r2SCAN+rVV10 and r2SCAN run on Ag3VTe4 (P-43m, No. 215) finished: position of the strongest infrared absorption band = 258 cm^-1, IR intensity of the most intense mode = 83.5 km/mol, total infrared absorption intensity = 171 km/mol, maximum polar-mode LO frequency ωLO = 259 cm^-1
r2SCAN+rVV10 and r2SCAN run on ZrOSCl6 (P21/c, No. 14) finished: position of the strongest infrared absorption band = 1137 cm^-1, IR intensity of the most intense mode = 630 km/mol, total infrared absorption intensity = 2876 km/mol, maximum polar-mode LO frequency ωLO = 1157 cm^-1